CoCO3 (space group R-3c) / r²SCAN+U / mean atoms-in-molecules (AIM) charge on Co 1.49 e / mean atoms-in-molecules (AIM) charge on C 2.38 e / mean atoms-in-molecules (AIM) charge on O -1.29 e
Ba$_{4}$LaTiNb$_{3}$O$_{15}$ (space group No. 156) / r2SCAN (remark: has imaginary modes) / ion-clamped dielectric constant 4.91 / refraction index 2.21 / birefringence 0.146 / reflectance R (hν < E$_{g}$) 0.143 / electronic contribution to the polarizability 45.0 Å³ per formula unit / largest ω$_{LO}$ among the polar modes 856 cm⁻¹
CuMg2InS4 (space group I-42m), Li on Mg's site, in the growth that favours it most / r²SCAN with HSE06 band edges (remark: further charges may be stable) / formation energy E$_{f}$ of the defect with charge 0 for a Fermi level at the top of the valence band 0.89 eV / formation energy E$_{f}$ of the defect with charge -1 for a Fermi level at the top of the valence band 1.49 eV
Ba2SiTe2S2 (space group P21/m), (10-4) surface, ending in Ba0.5Te0.5 (out of Ba2SiTe2S2) over half a plane of Ba2SiTe2S2, Ba1.5SiTe1.5S2 (out of Ba2SiTe2S2) and Ba2SiTe2S2 / r²SCAN+rVV10 / surface energy σ 0.50 J/m2
Mg$_{4}$MnO$_{5}$ (space group No. 12) / r²SCAN+U / C$_{11}$ 345 GPa / C$_{12}$ 66.5 GPa / C$_{13}$ 86.4 GPa / C$_{22}$ 327 GPa / C$_{23}$ 94.2 GPa / C$_{33}$ 314 GPa
LaCuZn (space group No. 189) / r2SCAN / V/N 20.9 Å³/atom
Ni5Al6O14 (space group C2/m) / r2SCAN / K$_{0}$ 202 GPa
Mg$_{2}$AgGaTe$_{4}$ (space group No. 121) / PET-OMAD-S (machine-learned potential) / min. optical phonon freq. at Γ (imag. as negative) 40.90 cm⁻¹
BaTe$_{2}$O$_{6}$ (space group No. 63), vacancy on the barium sublattice (V$_{\mathrm{Ba}}$) / HSE06 (remark: further charges may be stable) / (2+/0) level relative to the valence band maximum 0.67 eV / (2+/0) level's depth below the conduction band minimum 2.66 eV / (0/2-) level relative to the valence band maximum 0.98 eV / (0/2-) level's depth below the conduction band minimum 2.35 eV
ZnInGaO4 (space group Cmcm) / r2SCAN / per-atom electron population of the occupied Ga(4s) states 0.5 / occupied Ga 4s band center relative to the valence band maximum -5.80 eV / per-atom electron population of the occupied Ga(4p) states 0.8 / occupied Ga 4p band center relative to the valence band maximum -3.70 eV / per-atom electron population of the occupied O(2p) states 5.0 / occupied O 2p band center relative to the valence band maximum -2.64 eV
FeNi$_{2}$Pd$_{9}$ (space group No. 123) / r2SCAN / net magnetization 0.59 T / degree of spin polarisation at the Fermi energy -70 %
K2BiNbO6 (space group P23) / r2SCAN / D$_{calc}$ 4.92 g/cm^3 / E$_{compound}$ − E$_{competing}$ phases 47 meV/atom / cohesive energy 4.73 eV per atom